Simulation summary

Fe<sub>3</sub>SSe<sub>2</sub> [No. 164] was studied in PBE, where its cell volume V (Z = 2) equals 179.4 Å³ and its volume per atom equals 14.95 Å³.
Within PBEsol, Sr<sub>3</sub>SiSe [No. 156] is found to have a cell volume V (Z = 1) of 166.6 Å³.
CdGeAs<sub>2</sub> [No. 43] was studied in PBEsol, where its cell volume V equals 799.8 Å³ and its number of atoms in the cell equals 32.
Within MS2, KFeO<sub>2</sub> [No. 61] is found to have a cell volume V of 991.4 Å³ and a number of atoms in the cell of 64.